First-principles data

Formula  Symmetry  Functional  Lowest plasmon energy (best-conducting or mean polarization) [eV]
Ga<sub>5</sub>CoLu  P4/mmm, No. 123  r2SCAN, for the best-conducting or the mean polarisation  15.08